Calculated properties

Formula & Symmetry & Functional & Cell volume V (12 atoms) [Å³] \\
\hline
monoclinic Ir1 Pt5 & C2/m & HSE12 & 179.0 \\